Simulation summary

When monoclinic C7H6N2 (space group #4) is calculated with r2SCAN+rVV10, the enthalpy of formation is 0.02 eV atom⁻¹.

When tetragonal barium rhodium boride BaRh4B4 (space group #86) is calculated with r2SCAN meta-GGA, the interband part of Im ε(ω) at a photon energy of 0.5 eV is 22, the interband part of Im ε(ω) at a photon energy of 0.75 eV is 29, the interband part of Im ε(ω) at a photon energy of 1 eV is 26, the interband part of Im ε(ω) at a photon energy of 1.25 eV is 22, the interband part of Im ε(ω) at a photon energy of 1.5 eV is 22 and the interband part of Im ε(ω) at a photon energy of 2 eV is 20.